Simulation summary

crystal; symmetry; case; method; remark; result
rutile stannic oxide; -; Sb-vacancy pair (Sb_Sn–Vac_Sn); HSE06; "Sb_Sn–v_Sn(+1) can rearrange into a lower defect; the host may rearrange around Sb_Sn–v_Sn(+1); Sb_Sn–v_Sn can rearrange into a lower defect; another spin is within 0.1 eV"; total magnetisation (charge state +1) 0 μ_B
C6H16Br4CuN2; P-1; -; r2SCAN+rVV10; -; "mean Bader charge on nitrogen atoms -1.10 e; mean Bader charge on hydrogen atoms 0.17 e; mean Bader charge on copper atoms 0.77 e; mean Bader charge on carbon atoms 0.17 e; mean Bader charge on bromine atoms -0.58 e"
YNi₂(100) on a Cu(100) substrate, coincidence cell 2; -; -; r2SCAN+rVV10; -; "W_sep 3.53 J/m2; shortest interatomic distance across the interface 2.44 Å; work function difference (YNi₂ minus Cu) -0.568 eV"
zircon-type neodymium orthovanadate; -; -; r2SCAN; -; bulk modulus B0 127 GPa
tetragonal ZnGa₂Al; P4/mmm; -; r2SCAN; -; "ε′(633 nm) -60; imaginary part of the dielectric function at 633 nm 27"
monoclinic SrGaWO₅; C2/c; -; HSE06; -; "electronic contribution to the dielectric constant 4.88; optical index n 2.21; optical birefringence 0.634; reflectance R (hν < Eg) 0.142; optical polarizability 14.7 Å³ per formula unit"
Fddd RuAl2(111) on F-43m YPtSb(110); -; -; r2SCAN+rVV10; -; "W_sep 2.05 J/m2; shortest interatomic distance across the interface 2.38 Å; interface dipole Δ 0.56 eV"
monoclinic PdGa₂Al₈; C2/m; -; r2SCAN; -; "main component Vzz of the EFG tensor at Ga -1.60 ×10²¹ V/m²; electric field gradient asymmetry η at the gallium nucleus 0.44; absolute value of the nuclear quadrupole coupling constant of gallium 6.62 MHz; highest Ga NQR frequency 3.41 MHz"
tetragonal Ag₂Au₄Sb; I4/mmm; -; r2SCAN; -; "dNN(Ag–Ag) 2.78 Å; dNN(Au–Au) 2.86 Å; first-neighbor distance r(Au–Sb) 2.91 Å"
lithiomarsturite (LiCa₂Mn₂Si₅O₁₄(OH)); -; -; r2SCAN+U; -; "AFM–PM transition temperature TN 5.2 K; magnetic transition temperature (MFA) 7.9 K; θCW -2.8 K; bandwidth of spin-wave excitations 1.1 meV; maximum magnon velocity v_max 0.39 km/s; smallest spin wave velocity 0.15 km/s"
SrYAuTe2Se; Cmcm; -; r2SCAN+rVV10; -; atomic volume 28.1 Å³/atom
Dy2Mo2O7; Fd-3m; j: 0.25, double counting: following, bands: pbesol, kelvin: 600; PBEsol+DMFT at 600 K with J = 0.25 eV; 4f levels left out; magnetic-ion share of the DMFT DOS at the gap edge where that share is smaller (0 if gapless or if a wide band sets the gap) 0.00 %
orthorhombic LuNi₂SiH; Cmcm; -; r2SCAN; -; formation enthalpy -0.73 eV atom⁻¹
arsenopyrite-type rhodium diphosphide; P2₁/c; (0 1 0) surface, top layer P, then Rh; r2SCAN; -; work function Φ 5.16 eV
monoclinic Sr₂BiScO₆; P2₁/c; Mg-on-Sc substitution (Mg_Sc), growth conditions giving the lowest defect formation energy; r2SCAN with HSE06 band edges; further charges may be stable; "defect formation energy at the valence band maximum (q = +2) -0.16 eV; defect formation energy at the valence band maximum (q = +1) 0.66 eV; defect formation energy at the valence band maximum (q = 0) 1.45 eV; defect formation energy at the valence band maximum (q = -1) 2.31 eV"
Hf4VRu; P4/mmm; -; PBEsol; not the ground state; "transverse elastic wave velocity in the polycrystal 1.872 km/s; Debye temperature ΘD from the average sound velocity 237.2 K"
orthorhombic MnInGaO₄; Imma; at T = 600 K; r2SCAN+U; -; "lattice thermal conductivity κL in the a direction 8.4 W/m·K; lattice thermal conductivity along the b axis 9.0 W/m·K; phonon thermal conductivity parallel to c 8.3 W/m·K"
tetragonal Sc₂Pt₂Ag; P4/mbm; -; r2SCAN; -; "first-neighbor distance r(Sc–Pt) 2.70 Å; first-neighbor distance r(Pt–Ag) 2.90 Å"
monoclinic Sc₃SeS₃; Cm; -; r2SCAN; -; atomic volume 20.7 Å³/atom
Fe5Rh4Pd; P4/mmm; -; r2SCAN + SOC; -; magnetic polarization J (spin only) 1.82 T
trigonal ScHfAg₂Sn₂; P3m1; -; r2SCAN; -; "average Bader volume per Sc atom 12.6 Å3; average Bader volume per Hf atom 17.8 Å3; average Bader volume per Ag atom 21.6 Å3; average Bader volume per Sn atom 25.9 Å3"
molybdomenite (lead(II) selenite); -; -; r2SCAN; -; "density-of-states mass md* for holes 2.8 m0; effective density of states for holes at room temperature 1.2e+20 cm^-3; energy separation between the two highest valence bands 0.26 eV"
tetragonal Cu₅Li₄; I4/mmm; -; r2SCAN; -; formation enthalpy 0.02 eV atom⁻¹
cubic Co₂₁Ga₂B₆; Fm3̄m; P-on-B substitution (P_B), 1 of 6 replaced; r2SCAN+rVV10; -; substitutional energy -0.43 eV